| formula | space group | method | result |
|---|---|---|---|
| monoclinic Ba2MnSiO6 | P2_1 | r2SCAN+U | cell volume 293.8 Å³; number of formula units Z 2; volume per atom 14.69 Å³ |
| tetragonal HfAgGe2 | P4/nmm | r2SCAN+rVV10 | cell volume 140.2 Å³; number of atoms in the cell 8 |
| hexagonal HfAuAl | P6_3/mmc | HSE06 | cell volume 108.2 Å³; number of atoms in the cell 6; volume per atom 18.03 Å³ |
| monoclinic MnPt2Ni2 | C2/m | SevenNet-0 (machine-learned potential) | cell volume (10 atoms) 136.3 Å³; volume per atom 13.63 Å³ |
| Mg3V2B2O4 | R-3m | r2SCAN | cell volume (hexagonal axes) 292.1 Å³; number of atoms in the cell 33 |
| monoclinic Cs2BaCd2S4 | C2/m | PBEsol | cell volume 559.2 Å³; number of formula units Z 2 |
| orthorhombic La6Ag3Au | Amm2 | r2SCAN+D3(BJ)-ATM | cell volume (Z = 2) 572.7 Å³; volume per atom 28.64 Å³ |
| CsMnF4 | P4/n | PBE+U | cell volume (24 atoms) 426.2 Å³ |